First-principles data

AuTl5Bi2 intermetallic (No. 15), (101) slab | r2SCAN meta-GGA (remark: on (101), C next to Tl, H to Au) | E_a(CH4(g) dissociative adsorption, r2SCAN) 2.635 eV | transition-state (TS) energy for CH4 splitting at the r2SCAN level 2.64 eV